{"formula": "Hf2ZrS3Se3", "sg": "Cm", "case": "sheet, 2 layers", "xc": "PET-OMAD-S+D3(BJ) (machine-learned potential)", "energy of cleavage [J/m²]": 0.73}
{"formula": "HfSn3S8", "sg": "P-3m1", "case": "sheet, 3 layers", "xc": "MACE-MPA-0+D3(BJ) (machine-learned potential)", "energy of cleavage [J/m²]": 0.41}
{"formula": "HfTiAs2Br2", "sg": "Pm", "case": "ultrathin sheet, 2 layers", "xc": "DFT (LDA)", "energy of cleavage [J/m²]": 0.35}
{"formula": "Sc2F3Br3", "sg": "R3", "case": "ultrathin sheet, 3 layers", "xc": "PBE+D3(BJ)", "energy of cleavage [J/m²]": 0.22}
{"formula": "bismuth indium telluride BiInTe3", "sg": "C2/m", "case": "ultrathin sheet, 1 layer", "xc": "PBEsol+D3(BJ)", "remark": "doubtful: it includes the strain energy of another functional's geometry", "energy of cleavage [J/m²]": 0.77}
{"formula": "ordered InSe0.75S0.25", "sg": "C2/m", "case": "ultrathin sheet, 1 layer", "xc": "PET-MAD-S 1.6+D3(BJ) (machine-learned potential)", "energy of cleavage [J/m²]": 0.31}
{"formula": "Fe2SSe", "sg": "P4mm", "case": "sheet, 2 layers", "xc": "PBE+D3(BJ)", "remark": "doubtful", "energy of cleavage [J/m²]": 0.53}
{"formula": "GeBi2Te4", "sg": "R-3m", "case": "sheet, 1 layer", "xc": "rVV10", "energy of cleavage [J/m²]": 0.41}
{"formula": "r-boron nitride", "sg": "R3m", "case": "ultrathin sheet, 3 layers", "xc": "DFT (LDA)", "energy of cleavage [J/m²]": 0.33}
{"formula": "WTeSe", "sg": "C2/m", "case": "ultrathin sheet, 2 layers", "xc": "PBE+D3(BJ)", "energy of cleavage [J/m²]": 0.59}
{"formula": "bulk Janus 3R-MoSSe", "case": "ultrathin sheet, 1 layer", "xc": "PBE+D3(BJ)", "energy of cleavage [J/m²]": 0.57}
{"formula": "SbVSe4", "sg": "P2/m", "case": "ultrathin sheet, 1 layer", "xc": "PBE+D3(BJ)", "energy of cleavage [J/m²]": 0.50}
{"formula": "MoReS2Se2", "sg": "Cm", "case": "ultrathin sheet, 2 layers", "xc": "PBE+D3(BJ)", "energy of cleavage [J/m²]": 0.60}
{"formula": "CaH2O2", "sg": "P-3m1", "case": "ultrathin sheet, 1 layer", "xc": "r2SCAN+D3(BJ)", "energy of cleavage [J/m²]": 0.51}
{"formula": "silver cadmium antimonide AgCdSb3", "sg": "I4mm", "case": "ultrathin sheet, 2 layers", "xc": "DFT (LDA)", "energy of cleavage [J/m²]": 0.50}
{"formula": "BiSbSeTe2", "sg": "R3m", "case": "ultrathin sheet, 3 layers", "xc": "revPBE+D3(BJ)", "energy of cleavage [J/m²]": 0.69}